DFT results

1. MgCa3TeSeBr4 (R3m): HSE06+D3 volume of the conventional unit cell (hexagonal axes) 851.4 Å³, number of formula units Z 3
2. Ru3Ba4O10 (Cmce): HSEsol volume of the conventional unit cell (68 atoms) 965.6 Å³, volume per atom 14.20 Å³
3. Zr2N (P-3m1): MS-PBEl volume of the conventional unit cell 49.28 Å³, number of atoms in the cell 3
4. InRu4Hf5 (P4/mmm): PBEsol volume of the conventional unit cell 174.9 Å³, number of atoms in the cell 10